We ran MACE-MPA-0 (machine-learned potential) on TiTe₂ (titanium ditelluride) (space group Fd3̄m, #227) and found that its unit cell volume (48 atoms) is 1352 Å³.
When Ti₃V₅C₄ (space group P3m1, #156) is calculated with GGA-PBE, the unit cell volume is 139.7 Å³, the number of atoms in the cell is 12 and the volume per atom is 11.64 Å³.
We ran r2SCAN+rVV10 on Sr₈VMn₁₅Sb₁₆ (space group Cm, #8) and found that its unit cell volume is 2218 Å³ and its number of formula units Z is 2.
We ran Stillinger-Weber (force field) on Zn₂Cd₂SeS₃ (space group P1, #1) and found that its unit cell volume is 184.9 Å³ and its number of formula units Z is 1.
We ran GGA-PBE on ZrVCo (space group Amm2, #38) and found that its unit cell volume (Z = 8) is 362.6 Å³.
When TiCrAl₄Ga₂ (space group P4/mmm, #123) is calculated with MACE-MPA-0 (machine-learned potential), the unit cell volume is 120.0 Å³ and the number of formula units Z is 1.
When In₂GaAlSb₄ (space group P3m1, #156) is calculated with SevenNet-0 (machine-learned potential), the unit cell volume (8 atoms) is 266.2 Å³.
When In₄Sn₄Bi₃Sb (space group P4̄3m, #215) is calculated with PET-OMat-S (machine-learned potential), the unit cell volume (Z = 1) is 415.0 Å³.